With r2SCAN+rVV10 with HSE06 band edges, we obtain for a magnesium-site vacancy in ordered Mg₀.₂Cd₀.₈S (R3m) (remark: further charges may be stable) a no-phonon line energy for electron trapping by the defect in charge state -1 of 1.09 eV, a reorganisation energy λ for electron capture by a centre of charge -1 of 0.58 eV, a mean phonon energy ħω for electron capture at q = -1 of 29 meV, a lower-bound Huang-Rhys factor for capture of an electron by the defect with charge -1 of 19.8, a classical barrier for nonradiative electron capture in the -1 charge state of 0.11 eV and a vertical emission energy for radiative electron capture by the -1 state of 0.51 eV.
With r²SCAN, we obtain for RhCoY₂C (P4/mmm) a net magnetic moment μ of 0.00 Bohr magnetons per atom.
With r²SCAN, we obtain for RuV₃Ta₂ (R-3m) a mean interband ε″ (800–2500 nm) of 37.
With the study of a defect (r2SCAN+rVV10, against HSE06's band edges), we obtain for a substitutional phosphorus impurity at the tellurium site in ordered Sn₀.₅Ge₀.₅Te (Pm) a defect formation enthalpy at mid-gap EF under the growth conditions most favourable to the defect of 0.22 eV.
Calculations on Ta₂O₅ (C2/m) (uniaxial strain ε = +0.8% along [001]) with PBEsol yield a me* of 0.72 m₀.
Calculations on PuNaS₂ (R-3m) with r²SCAN yield a theoretical Eg of 0.31 eV.
Calculations on melt-quenched amorphous Si₀.₈₉Zr₀.₁₁O₂ with r²SCAN (remark: a learned potential made the glass) yield a static dielectric constant of 4.716.
With r2SCAN with HSE06 band edges, we obtain for N on O's site in AlVO4 (C2/m) (site 4i at 0.14 0 0.01) (remark: further charges may be stable) a photoluminescence linewidth at 300 K for recombination of a conduction-band electron with the defect in charge state 0 of 0.71 eV.